ScCu4Zn2 [I4/mmm, No. 139] by r2SCAN → worst-axis resistivity scaling figure of merit ρ_0 × λ 10.8 ×10⁻¹⁶ Ω m²
Cu6GeSi [P4/mmm] by r2SCAN → worst-axis resistivity scaling figure of merit ρ_0 × λ 8.45 ×10⁻¹⁶ Ω m²
CsAg2CeF8 [I422, No. 97] by r2SCAN → worst-axis resistivity scaling figure of merit ρ_0 × λ 122 ×10⁻¹⁶ Ω m², transport spin polarisation -100 %
Mg2Ir3Zn [P63/mmc, No. 194] by r2SCAN → worst-axis resistivity scaling figure of merit ρ_0 × λ 43.7 ×10⁻¹⁶ Ω m²
Ti3Nb3Sb2 [R32, No. 155] by r2SCAN → worst-axis resistivity scaling figure of merit ρ_0 × λ 13.4 ×10⁻¹⁶ Ω m²
BaPdSn4 [Cmcm, No. 63] by r2SCAN → worst-axis resistivity scaling figure of merit ρ_0 × λ 17.8 ×10⁻¹⁶ Ω m²
Ni5Rh6Ga [Immm, No. 71] by r2SCAN → worst-axis resistivity scaling figure of merit ρ_0 × λ 10.8 ×10⁻¹⁶ Ω m², transport spin polarisation 56 %
LaMg2GaSn [I4mm, No. 107] by r2SCAN → worst-axis resistivity scaling figure of merit ρ_0 × λ 26.0 ×10⁻¹⁶ Ω m²